DFT results

N3VZr2 (No. 38), at the lattice parameters of Nb2VN3 by PBEsol+DMFT -> electronic heat capacity coefficient γ 8.604 mJ/(mol K²)
Bi2Cu2LaO4S2 (No. 139) by r2SCAN+rVV10 -> energy above hull 20 meV/atom, cohesive energy 4.74 eV/atom, states at Fermi level 0.37 per eV per atom, unenhanced Sommerfeld coefficient 9.7 mJ/(mol K²), density 7.41 g/cm³, formation energy with spin-orbit coupling -1.470 eV/atom
Re3Sb2V3 (No. 155) by PBEsol+DMFT -> electronic heat capacity coefficient γ 15.872 mJ/(mol K²)
V4WZr (No. 216) by PBEsol+DMFT -> electronic heat capacity coefficient γ 30.714 mJ/(mol K²)
InSe3Y (No. 36) by harmonic phonons in HSE06+D3 (as a correction to r2SCAN+rVV10's) -> ratio of the lowest phonon gap's upper edge to its lower (1 if there is no gap) by HSE06 1, zero-point energy by HSE06 25.8 meV per atom, vibrational entropy at 298 K by HSE06 197.5 J/(mol K), harmonic heat capacity at 298 K by HSE06 119.0 J/(mol K)
Al2Au6Pd (No. 12) by DFT-r2SCAN -> energy above hull 49 meV/atom, cohesive energy 3.81 eV/atom, states at Fermi level 0.26 per eV per atom, unenhanced Sommerfeld coefficient 5.49 mJ/(mol K²), density 14.98 g/cm³, formation energy with spin-orbit coupling -0.290 eV/atom
Au4GaLa2Sn3 (No. 115) by DFT-r2SCAN -> energy above hull 10 meV/atom, cohesive energy 4.10 eV/atom, states at Fermi level 0.36 per eV per atom, unenhanced Sommerfeld coefficient 8.4 mJ/(mol K²), density 10.53 g/cm³, formation energy with spin-orbit coupling -0.705 eV/atom
O6ScV2 (No. 8) by r2SCAN+U -> isochoric heat capacity (50 K) 22.5 J/(mol K), isochoric heat capacity (100 K) 65.7 J/(mol K), isochoric heat capacity (200 K) 128.7 J/(mol K), isochoric heat capacity (298 K) 162.9 J/(mol K), isochoric heat capacity (600 K) 203.4 J/(mol K), isochoric heat capacity (1000 K) 216.0 J/(mol K)
NiO6RuSr2 (No. 128) by r2SCAN+U -> energy above hull 10 meV/atom, states at Fermi level 0.46 per eV per atom, unenhanced Sommerfeld coefficient 10.9 mJ/(mol K²), density 5.95 g/cm³
manganese (Mn) (No. 217) by DFT-r2SCAN -> heat capacity at constant pressure at 300 K 24.5 J/(mol K), specific heat at 300 K 0.446 J/(g K), electrons part of heat capacity 0.6 J/(mol K) [observed: heat capacity 26.32 J/(mol K) (alpha, 298 K)]
Pd5Bi2 with In on 2 of 8 Bi sites by DFT-r2SCAN -> volume change on forming from the elements -13.62 %, heat of formation -0.3265 eV/atom, energy above competing phases 0.0121 eV/atom
Zr3Fe5P4 (Pm) by DFT-r2SCAN -> energy above hull 70 meV/atom, cohesive energy 5.31 eV/atom, states at Fermi level 0.43 per eV per atom, unenhanced Sommerfeld coefficient 12.0 mJ/(mol K²), density 6.83 g/cm³
HfInPdPt (No. 216) by DFT-r2SCAN -> energy above hull 52 meV/atom, cohesive energy 5.49 eV/atom, states at Fermi level 0.49 per eV per atom, unenhanced Sommerfeld coefficient 4.64 mJ/(mol K²), density 14 g/cm³, formation energy with spin-orbit coupling -0.842 eV/atom
CaCuRhSi2 (No. 119) by DFT-r2SCAN -> energy above hull 68 meV/atom, cohesive energy 4.82 eV/atom, states at Fermi level 0.49 per eV per atom, unenhanced Sommerfeld coefficient 5.75 mJ/(mol K²), density 5.34 g/cm³
ordered Hf0.5Zr0.5B2 (No. 191) by PET-OMAD-S (machine-learned potential) -> lowest optical phonon at the zone centre (negative if imaginary) 175.8 cm⁻¹, mean linear thermal expansion coefficient at 300 K 5.172 10⁻⁶/K, thermal expansion coefficient across the c axis at 300 K 3.275 10⁻⁶/K, thermal expansion coefficient along the c axis at 300 K 8.966 10⁻⁶/K, mean Grüneisen parameter at 300 K 1.228, heat capacity at constant pressure at 300 K 50.34 J/(mol K)
CoHf4Zn3 (No. 123) by DFT-r2SCAN -> energy above hull 23 meV/atom, cohesive energy 4.59 eV/atom, states at Fermi level 0.67 per eV per atom, unenhanced Sommerfeld coefficient 12.56 mJ/(mol K²), density 11.67 g/cm³, formation energy with spin-orbit coupling -0.267 eV/atom
Ge2MgY2 (No. 127) by DFT-r2SCAN -> energy above hull 0.0 meV/atom, cohesive energy 4.42 eV/atom, states at Fermi level 0.25 per eV per atom, unenhanced Sommerfeld coefficient 2.95 mJ/(mol K²), density 5.16 g/cm³
Cr3Ga (Pm-3n) by DFT-r2SCAN -> isochoric heat capacity (50 K) 19.2 J/(mol K), isochoric heat capacity (100 K) 57.6 J/(mol K), isochoric heat capacity (200 K) 85.6 J/(mol K), isochoric heat capacity (298 K) 93.2 J/(mol K), isochoric heat capacity (600 K) 98.0 J/(mol K), isochoric heat capacity (1000 K) 99.2 J/(mol K)
lanthanum diselenide (LaSe2) (No. 14) by r2SCAN+rVV10 -> isochoric heat capacity (50 K) 30.6 J/(mol K), isochoric heat capacity (100 K) 56.7 J/(mol K), isochoric heat capacity (200 K) 69.6 J/(mol K), isochoric heat capacity (298 K) 72.3 J/(mol K), isochoric heat capacity (600 K) 74.1 J/(mol K), isochoric heat capacity (1000 K) 74.7 J/(mol K)
NiV2 (No. 69) by DFT-r2SCAN -> energy above hull 46 meV/atom, cohesive energy 4.80 eV/atom, states at Fermi level 0.93 per eV per atom, unenhanced Sommerfeld coefficient 6.54 mJ/(mol K²), density 7.33 g/cm³
NiScZn11 (No. 12) by DFT-r2SCAN -> energy above hull 10 meV/atom, cohesive energy 2.12 eV/atom, states at Fermi level 0.38 per eV per atom, unenhanced Sommerfeld coefficient 11.6 mJ/(mol K²), density 7.35 g/cm³
Br6KNiTl2 (No. 14) by r2SCAN+U+rVV10 -> energy above hull 92 meV/atom, states at Fermi level 0.52 per eV per atom, unenhanced Sommerfeld coefficient 12.3 mJ/(mol K²), density 5.48 g/cm³, formation energy with spin-orbit coupling -0.886 eV/atom
Mo4ZnGaC2 (P-6m2) by DFT-r2SCAN -> energy above hull 90 meV/atom, cohesive energy 5.33 eV/atom, states at Fermi level 0.46 per eV per atom, unenhanced Sommerfeld coefficient 8.72 mJ/(mol K²), density 8.54 g/cm³
F6InSc (No. 148) by r2SCAN, quasi-harmonic to first order, at constant pressure, with the electrons' part, if any -> heat capacity at constant pressure at 300 K by r2SCAN 171.2 J/(mol K)
C3TiVW (No. 156), (10-10) plane strained biaxially by +0.5% by PBEsol+DMFT -> electronic heat capacity coefficient γ 7.500 mJ/(mol K²)
a-GeSeS (atomic ratio Ge:Se:S = 8:9:83) by r2SCAN+rVV10 (remark: a learned potential made the glass) -> vibrational entropy at 300 K 4.01 k_B per atom, zero-point energy 41.4 meV/atom
Ba3NiSr (No. 9) by r2SCAN+rVV10 -> energy above hull 53 meV/atom, cohesive energy 2.67 eV/atom, states at Fermi level 0.66 per eV per atom, unenhanced Sommerfeld coefficient 7.80 mJ/(mol K²), density 3.75 g/cm³
Mo2Nb2V3 (No. 166), (10-11) surface, 3.7 Å thick film by PBEsol+DMFT -> electronic heat capacity coefficient γ 33.663 mJ/(mol K²)
Zr3Pt4Sb4 (I-42m) by DFT-r2SCAN -> vibrational entropy (50 K) 45 J/(mol K), vibrational entropy (100 K) 144 J/(mol K), vibrational entropy (200 K) 300 J/(mol K), vibrational entropy (298 K) 403 J/(mol K), vibrational entropy (600 K) 590 J/(mol K), vibrational entropy (1000 K) 728 J/(mol K)
Nb3V (Fm-3m) by DFT-r2SCAN -> energy above hull 57 meV/atom, cohesive energy 5.96 eV/atom, states at Fermi level 0.90 per eV per atom, unenhanced Sommerfeld coefficient 8.48 mJ/(mol K²), density 7.95 g/cm³ [observed: Nb0.75V0.25 (alloy, Im-3m): Sommerfeld coefficient 7.65 mJ/(mol K²)]
LuCu2O4 (I41/a) by PBEsol+DMFT -> electronic heat capacity coefficient γ 21.280 mJ/(mol K²)
AsBiMnO5 (No. 2) by r2SCAN+U -> isochoric heat capacity (50 K) 32.8 J/(mol K), isochoric heat capacity (100 K) 75.2 J/(mol K), isochoric heat capacity (200 K) 126.4 J/(mol K), isochoric heat capacity (298 K) 153.6 J/(mol K), isochoric heat capacity (600 K) 184.8 J/(mol K), isochoric heat capacity (1000 K) 193.6 J/(mol K)